First-principles data

Task: estimate the r²SCAN+rVV10 result for C14H16AlNS2 in #2.
Answer: electron density of states mass 14 m_e, effective density of conduction states at 300 K 1.3e+21 per cm³, distance to the next conduction band 0.00 eV, hole mass 7.0 m_e, hole density of states mass 6.2 m_e and effective density of valence states at 300 K 3.9e+20 per cm³

Q: What does r²SCAN give for RbGaPH in P3m1?
A: The electron density of states mass is 0.20 m_e, the effective density of conduction states at 300 K is 2.3e+18 per cm³, the distance to the next conduction band is 1.43 eV, the hole mass is 0.76 m_e, the hole density of states mass is 1.6 m_e and the effective density of valence states at 300 K is 4.9e+19 per cm³.

Task: estimate the r²SCAN+rVV10 result for C6H5Br3Se in C2/c.
Answer: electron density of states mass 1.1 m_e, effective density of conduction states at 300 K 3e+19 per cm³, distance to the next conduction band 0.00 eV, hole mass 0.59 m_e, hole density of states mass 1.9 m_e and effective density of valence states at 300 K 6.6e+19 per cm³

Q: What does r²SCAN+rVV10 give for PbSiTe4Tl2 in #121?
A: The electron density of states mass is 1.4 m_e, the effective density of conduction states at 300 K is 4.2e+19 per cm³, the distance to the next conduction band is 0.21 eV, the hole mass is 0.72 m_e, the hole density of states mass is 1.3 m_e and the effective density of valence states at 300 K is 3.8e+19 per cm³.

Q: What does r²SCAN+rVV10 give for BiEu4I5 in #12?
A: The electron density of states mass is 0.57 m_e, the effective density of conduction states at 300 K is 1.1e+19 per cm³, the distance to the next conduction band of its spin is 0.46 eV, the hole mass is 3.3 m_e, the hole density of states mass is 3.9 m_e and the effective density of valence states at 300 K is 1.9e+20 per cm³.

Q: What does r²SCAN+U give for FeO11P3 in #15?
A: The electron density of states mass is 38 m_e, the effective density of conduction states at 300 K is 5.8e+21 per cm³, the distance to the next conduction band of its spin is 0.00 eV, the hole mass is 23 m_e, the hole density of states mass is 15 m_e and the effective density of valence states at 300 K is 1.5e+21 per cm³.

Q: What does r²SCAN give for NdO2PrSb2Zn2 in #99?
A: The electron density of states mass is 0.31 m_e, the effective density of conduction states at 300 K is 4.4e+18 per cm³, the distance to the next conduction band is 1.00 eV, the hole mass is 0.35 m_e, the hole density of states mass is 2.6 m_e and the effective density of valence states at 300 K is 1.1e+20 per cm³.

Task: estimate the r²SCAN result for RbGe in I41/acd.
Answer: electron density of states mass 1.1 m_e, effective density of conduction states at 300 K 2.7e+19 per cm³, distance to the next conduction band 0.00 eV, hole mass 1.1 m_e, hole density of states mass 0.96 m_e and effective density of valence states at 300 K 2.3e+19 per cm³

Q: What does r²SCAN+rVV10 give for C14H20FNOS in #4?
A: The electron density of states mass is 11 m_e, the effective density of conduction states at 300 K is 8.9e+20 per cm³, the distance to the next conduction band is 0.00 eV, the hole mass is 11 m_e, the hole density of states mass is 11 m_e and the effective density of valence states at 300 K is 8.7e+20 per cm³.

Q: What does r²SCAN+U give for Ni3O4 in Cmmm?
A: The electron density of states mass is 0.86 m_e, the effective density of conduction states at 300 K is 2e+19 per cm³, the distance to the next conduction band of its spin is 0.44 eV, the hole mass is 2.0 m_e, the hole density of states mass is 6.7 m_e and the effective density of valence states at 300 K is 4.3e+20 per cm³.

Task: estimate the r²SCAN+U result for Sr2TiWO6 in P-1.
Answer: electron density of states mass 0.88 m_e, effective density of conduction states at 300 K 2.1e+19 per cm³, distance to the next conduction band of its spin 0.37 eV, hole mass 3.0 m_e, hole density of states mass 5.7 m_e and effective density of valence states at 300 K 3.4e+20 per cm³

Q: What does r²SCAN+U give for Fe2IrO9Sr3 in #164?
A: The electron density of states mass is 3.0 m_e, the effective density of conduction states at 300 K is 1.3e+20 per cm³, the distance to the next conduction band of its spin is 0.12 eV, the hole mass is 5.6 m_e, the hole density of states mass is 11 m_e and the effective density of valence states at 300 K is 9.1e+20 per cm³.